Simulation summary

GFN1-xTB (tight binding) run on zinc-blende GeC [F-43m] finished: cell volume V (Z = 4) = 99.36 Å³